Computed values

Calculations on C5H7ClN2NiO4 [Pna2_1, orthorhombic] with r2SCAN+rVV10 yield a depth of the other spin channel's band edge below the valence band maximum of 0.13 eV and a conduction band edge splitting ΔEc between spin channels of 0.03 eV.

With r2SCAN+U, we obtain for Eu3FeO6 [Cmc21] a depth of the other spin channel's band edge below the valence band maximum of 0.60 eV and a conduction band edge splitting ΔEc between spin channels of 3.67 eV.

With r2SCAN+rVV10, we obtain for Ba2UNpS6 [P2_1/c, monoclinic] a depth of the other spin channel's band edge below the valence band maximum of 1.51 eV and a conduction band edge splitting ΔEc between spin channels of 0.73 eV.

With r2SCAN+U, we obtain for Fr4Np3Si4O17 [C2/m, monoclinic] a depth of the other spin channel's band edge below the valence band maximum of 0.37 eV and a conduction band edge splitting ΔEc between spin channels of 1.45 eV.

With r2SCAN+U+rVV10, we obtain for Tl4CoBr6 [Cc, monoclinic] a depth of the other spin channel's band edge below the valence band maximum of 0.02 eV and a conduction band edge splitting ΔEc between spin channels of 0.77 eV.

With r2SCAN, we obtain for CaAl3AmO7 [P2_1, monoclinic] a depth of the other spin channel's band edge below the valence band maximum of 2.02 eV and a conduction band edge splitting ΔEc between spin channels of 2.23 eV.

With r2SCAN+U, we obtain for NpV2PoO8 [Cm, monoclinic] a depth of the other spin channel's band edge below the valence band maximum of 3.10 eV and a conduction band edge splitting ΔEc between spin channels of 0.23 eV.

With r2SCAN, we obtain for LaCeO2Te [I4mm] a depth of the other spin channel's band edge below the valence band maximum of 1.30 eV and a conduction band edge splitting ΔEc between spin channels of 0.51 eV.